Calculated properties

At the vdW-DF2 level, HfCoGa2 (Cmcm) shows a cell volume (16 atoms) of 260.6 Å³ and a volume per atom of 16.29 Å³.
At the PET-MAD-S 1.6+D3(BJ) (machine-learned potential) level, two-layer pseudowollastonite (calcium metasilicate) (C2/c) shows a cell volume (Z = 12) of 783.4 Å³.
According to rVV10, anti-CdI2-type dititanium oxide (P-3m1) has a cell volume (Z = 1) of 37.33 Å³.
According to r²SCAN+rVV10, lithium hydrogen sulfate (P21/c) has a cell volume of 303.5 Å³ and a number of formula units Z of 4.
At the SCAN level, PbZn3Te4 (P-43m) shows a cell volume (8 atoms) of 259.3 Å³.
According to r2SCAN meta-GGA, LiScSi (P-62m) has a cell volume (Z = 3) of 153.7 Å³.
At the r2SCAN meta-GGA level, fcc copper shows a cell volume of 45.72 Å³ and a number of atoms in the cell of 4.
At the r²SCAN+rVV10 level, TlPb2PuCl8 (Pmmm) shows a cell volume of 339.8 Å³, a number of atoms in the cell of 12 and a volume per atom of 28.32 Å³.
At the WC level, NaLa2O3H (Immm) shows a cell volume of 189.6 Å³ and a number of atoms in the cell of 14.
At the vdW-DF3-opt2 level, TiNbSe (P4/nmm) shows a cell volume of 109.4 Å³ and a number of atoms in the cell of 6.
According to r2SCAN meta-GGA, strontium niobium oxynitride (I4cm) has a cell volume of 268.4 Å³ and a number of formula units Z of 4.
At the r2SCAN meta-GGA level, ZrSn2O6 (Pnnm) shows a cell volume of 222.7 Å³, a number of formula units Z of 2 and a volume per atom of 12.37 Å³.
According to r2SCAN meta-GGA, CrFe2Rh2 (C2/c) has a cell volume of 264.0 Å³ and a number of formula units Z of 4.
According to WC, sodium zirconate (Cmmm) has a cell volume (12 atoms) of 154.3 Å³.
At the r2SCAN meta-GGA level, MgReN3 (C2/c) shows a cell volume (20 atoms) of 442.6 Å³ and a volume per atom of 22.13 Å³.
According to DFT (PBEsol), Hf3ScAs2 (P-4m2) has a cell volume of 110.5 Å³ and a number of formula units Z of 1.
According to PET-OMAD-S+D3(BJ) (machine-learned potential), SrGaH5 (F-43m) has a cell volume of 267.8 Å³, a number of atoms in the cell of 28 and a volume per atom of 9.565 Å³.
At the r2SCAN meta-GGA level, Cs2HgSe2 (Pbam) shows a cell volume (10 atoms) of 417.6 Å³.
At the DFT (PBE) level, Sr2Ag2AsPb (P-6m2) shows a cell volume of 172.2 Å³ and a number of atoms in the cell of 6.
At the SevenNet-l3i5 (machine-learned potential) level, Rh6B2Sn5 (P-62m) shows a cell volume (Z = 1) of 217.6 Å³ and a volume per atom of 16.74 Å³.
According to revTPSS, ScGaN2 (P3m1) has a cell volume (4 atoms) of 52.35 Å³.
At the rev-vdW-DF2 level, Sn3ZrS3Se5 (Cm) shows a cell volume (Z = 2) of 600.7 Å³.
According to HSE06 hybrid DFT, Ba2La2AsP (Imma) has a cell volume (24 atoms) of 788.9 Å³.
According to PBE+D3(BJ), AlGa3P4 (P-43m) has a cell volume of 164.5 Å³, a number of formula units Z of 1 and a volume per atom of 20.56 Å³.
According to MACE-MPA-0+D3(BJ) (machine-learned potential), InGaSSe (R3m) has a cell volume (hexagonal axes) of 313.8 Å³, a number of formula units Z of 3 and a volume per atom of 26.15 Å³.
According to PET-MAD-S 1.6 (machine-learned potential), Al2InGa3N6 (P31m) has a cell volume of 139.6 Å³, a number of formula units Z of 1 and a volume per atom of 11.63 Å³.
According to revPBE, Ba2TbNbO6 (I4/m) has a cell volume of 315.6 Å³, a number of atoms in the cell of 20 and a volume per atom of 15.78 Å³.
At the DFT (PBEsol) level, NiGe2 (Fm-3m) shows a cell volume (Z = 4) of 182.1 Å³ and a volume per atom of 15.17 Å³.
At the HSE06 hybrid DFT level, ZnBeSe2 (Pmc21) shows a cell volume (8 atoms) of 159.6 Å³ and a volume per atom of 19.95 Å³.
According to DFT (PBEsol), MgHg2S3 (P-3m1) has a cell volume (6 atoms) of 117.4 Å³ and a volume per atom of 19.56 Å³.
At the r2SCAN meta-GGA level, Li5Mn6N6 (Pmm2) shows a cell volume (17 atoms) of 181.2 Å³.
According to r²SCAN+rVV10, Cu5GaO3S (Cmc21) has a cell volume (40 atoms) of 507.6 Å³.